With r²SCAN with the coupling to phonons, we obtain for rhombohedral TaB2 (R-3m, #166) a Sommerfeld coefficient γ in r2SCAN of 1.88 mJ/(mol K²).